{"formula": "CsAlAs2SeS4", "sg": "P1, No. 1", "xc": "r2SCAN", "unit cell volume [Å³]": 261.1, "number of formula units Z": 1, "volume per atom [Å³]": 29.01}
{"formula": "dichlorophosphazene", "sg": "Cmc21, No. 36", "xc": "r2SCAN+rVV10", "unit cell volume [Å³]": 362.6, "number of atoms in the cell": 16}
{"formula": "Pt3NiAl4", "sg": "R3", "xc": "PET-MAD-S 1.6 (machine-learned potential)", "unit cell volume (hexagonal axes) [Å³]": 335.8, "number of atoms in the cell": 24}
{"formula": "La2Zn5Si3", "sg": "P4mm, No. 99", "xc": "r2SCAN", "unit cell volume [Å³]": 186.3, "number of atoms in the cell": 10}
{"formula": "Zr2InN", "sg": "R-3m", "xc": "HSE06", "unit cell volume (hexagonal axes, 12 atoms) [Å³]": 207.5}
{"formula": "SbBN2", "sg": "P3m1", "xc": "SevenNet-l3i5 (machine-learned potential)", "unit cell volume [Å³]": 45.67, "number of atoms in the cell": 4, "volume per atom [Å³]": 11.42}
{"formula": "Ag2P2S7", "sg": "C2/m, No. 12", "xc": "MACE-MPA-0 (machine-learned potential)", "unit cell volume (Z = 2) [Å³]": 524.9}
{"formula": "Mg4SeTe3", "sg": "Amm2, No. 38", "xc": "HSE06", "unit cell volume (16 atoms) [Å³]": 506.9, "volume per atom [Å³]": 31.68}
{"formula": "ilmenite CdTiO3", "sg": "R-3", "xc": "PBE", "unit cell volume (hexagonal axes, Z = 6) [Å³]": 365.4, "volume per atom [Å³]": 12.18}
{"formula": "Au2ZnSiH8", "sg": "P3m1, No. 156", "xc": "r2SCAN+D3(BJ)", "unit cell volume [Å³]": 161.8, "number of atoms in the cell": 12}
{"formula": "GeSb2S2Te2", "sg": "Imm2, No. 44", "xc": "PBEsol", "unit cell volume [Å³]": 382.1, "number of atoms in the cell": 14}
{"formula": "YTiIr2Al", "sg": "I-4m2", "xc": "PBEsol", "unit cell volume [Å³]": 180.8, "number of formula units Z": 2}